Computed values

[r²SCAN] Am2ReO5 (space group I4/m): energy above the hull (EAH) = 0.0 meV per atom, E_coh per atom = 6.03 eV atom⁻¹, crystal density = 11.21 g/cm³, ΔH_f (incl. SOC) = -2.764 eV atom⁻¹
[r2SCAN+rVV10] monoclinic Rb4AsH (space group C2/c): energy above the hull (EAH) = 56 meV per atom, E_coh per atom = 1.77 eV atom⁻¹, crystal density = 2.78 g/cm³
[r2SCAN+rVV10] orthorhombic BaTh2ZnP4 (space group Cmcm): energy above the hull (EAH) = 4 meV per atom, E_coh per atom = 5.22 eV atom⁻¹, crystal density = 6.32 g/cm³, ΔH_f (incl. SOC) = -1.375 eV atom⁻¹
[r2SCAN+rVV10] monoclinic (H3O)Nd(SO4)2 (space group P2_1/c) (remark: 4f levels left out): energy above the hull (EAH) = 7 meV per atom, crystal density = 3.71 g/cm³
[r2SCAN+rVV10] orthorhombic Rb2AgNbTe4 (space group Fddd): energy above the hull (EAH) = 0.0 meV per atom, E_coh per atom = 3.47 eV atom⁻¹, crystal density = 4.90 g/cm³, ΔH_f (incl. SOC) = -0.765 eV atom⁻¹
[r2SCAN+rVV10] monoclinic Pb2Cu10O4(SeO3)4Cl7 (space group Cm): energy above the hull (EAH) = 24 meV per atom, E_coh per atom = 3.80 eV atom⁻¹, crystal density = 4.63 g/cm³, ΔH_f (incl. SOC) = -0.885 eV atom⁻¹
[r2SCAN+U] Ba3CoSb2O9 (space group P63/mmc): energy above the hull (EAH) = 0.0 meV per atom, crystal density = 6.59 g/cm³, ΔH_f (incl. SOC) = -2.355 eV atom⁻¹
[r2SCAN+rVV10] monoclinic BaAg2SiTe2Se2 (space group C2): energy above the hull (EAH) = 47 meV per atom, E_coh per atom = 3.73 eV atom⁻¹, crystal density = 5.79 g/cm³, ΔH_f (incl. SOC) = -0.747 eV atom⁻¹